Simulation summary

Compound	Symmetry	Case	Method	Remark	Result
corundum-type Ta2Mg4O9	-	missing O atom, Wyckoff 6f, x = 0.29, y = 0, z = 0.25	r2SCAN with HSE06 band edges	further charges may be stable	spectral width of the emission at T = 300 K (h⁺ capture, initial q = +1) 0.70 eV
collinsite (Ca2Mg(PO4)2·2H2O)	-	missing Mg atom	r2SCAN with HSE06 band edges	further charges may be stable	full width at half maximum of the emission band at 300 K for electron capture at charge -1 1.11 eV
post-perovskite MgGeO3	Cmcm	Al substitutional on Ge	r2SCAN with HSE06 band edges	further charges may be stable	full width at half maximum of the emission band at 300 K for electron capture at charge 0 0.80 eV
Ag2SrBaTe2F2	P4mm	Ni substitutional on Ag	r2SCAN with HSE06 band edges	-	spectral width of the emission at T = 300 K (h⁺ capture, initial q = -1) 0.29 eV
La2Si2O7	C2/m	N substitutional on O, Wyck. 2c, x/a = 0, y/b = 0, z/c = 0.5	r2SCAN with HSE06 band edges	-	full width at half maximum of the emission band at 300 K for electron capture at charge 0 0.78 eV
TlLi5O4	P4_2/nmc	missing O atom, Wyckoff site 8g, x = 0.25, y = 0.64, z = 0.02	r2SCAN with HSE06 band edges	further charges may be stable	full width at half maximum of the emission band at 300 K for electron capture at charge +1 0.55 eV
GaLiK2F6	Fm-3m	missing F atom	r2SCAN with HSE06 band edges	-	spectral width of the emission at T = 300 K (h⁺ capture, initial q = 0) 0.92 eV